Simulation summary

We ran r²SCAN on wolframite indium niobate and found that its direction-averaged coefficient of linear thermal expansion (CLTE) at 300 K is 4.4 ppm/°C, its mean coefficient of linear thermal expansion from 300 to 1000 K is 5.6 ppm/°C, its mean linear CTE at 300 K (full QHA) is 4.4 ppm/°C, its mode-averaged Grüneisen parameter ⟨γ⟩ at T = 300 K is 0.90, its (∂P/∂T)_V at 300 K is 2.3 MPa/K and its ΔVZP/V_static is 0.58 % of volume.
We ran r²SCAN on Ca2YW2O8(AsO4) in I41/a and found that its direction-averaged coefficient of linear thermal expansion (CLTE) at 300 K is 11.0 ppm/°C, its mean coefficient of linear thermal expansion from 300 to 1000 K is 12.3 ppm/°C, its mean linear CTE at 300 K (full QHA) is 11.8 ppm/°C, its mode-averaged Grüneisen parameter ⟨γ⟩ at T = 300 K is 1.45, its (∂P/∂T)_V at 300 K is 3.5 MPa/K and its ΔVZP/V_static is 0.73 % of volume.
When BaZnAsF in P4/nmm is calculated with r²SCAN, the direction-averaged coefficient of linear thermal expansion (CLTE) at 300 K is 16.3 ppm/°C, the mean coefficient of linear thermal expansion from 300 to 1000 K is 16.8 ppm/°C, the mean linear CTE at 300 K (full QHA) is 17.7 ppm/°C, the mode-averaged Grüneisen parameter ⟨γ⟩ at T = 300 K is 1.44, the (∂P/∂T)_V at 300 K is 2.6 MPa/K and the ΔVZP/V_static is 0.54 % of volume.
We ran r²SCAN on intermetallic AuGa in Pnma and found that its direction-averaged coefficient of linear thermal expansion (CLTE) at 300 K is 18.5 ppm/°C, its electronic component αe of the coefficient of thermal expansion is 0.1 ppm/°C, its mode-averaged Grüneisen parameter ⟨γ⟩ at T = 300 K is 2.38, its (∂P/∂T)_V at 300 K is 5.4 MPa/K and its ΔVZP/V_static is 0.42 % of volume.